{"formula": "Ta3Nb4Co6", "sg": "R-3m", "xc": "PET-OMat-S (machine-learned potential)", "volume of the conventional unit cell (hexagonal axes) [Å³]": 561.5, "number of atoms in the cell": 39}
{"formula": "C4H6I2N2Zn", "sg": "Cmcm", "xc": "r2SCAN+D3(BJ)", "unit cell volume [Å³]": 1012, "number of atoms in the cell": 60}
{"formula": "Pt2Cu2InAl", "sg": "P-6m2", "xc": "DFT-PBE", "cell volume V [Å³]": 90.03, "number of atoms in the cell": 6}
{"formula": "CuZn2InS4", "sg": "I-4", "xc": "DFT-r2SCAN", "unit cell volume [Å³]": 325.8, "number of formula units Z": 2}
{"formula": "Mg2Ga2O2Se3", "sg": "P-3m1", "xc": "rev-vdW-DF2", "cell volume V (9 atoms) [Å³]": 167.9}
{"formula": "AgIr2S4", "sg": "P2/m", "xc": "DFT-r2SCAN", "unit cell volume [Å³]": 154.9, "number of atoms in the cell": 7, "volume per atom [Å³]": 22.13}
{"formula": "Ti3Mo13", "sg": "Amm2", "xc": "EAM (force field)", "unit cell volume [Å³]": 508.2, "number of atoms in the cell": 32}
{"formula": "Hf2PtNiSi2", "sg": "P21/m", "xc": "DFT-PBE", "unit cell volume [Å³]": 185.5, "number of atoms in the cell": 12}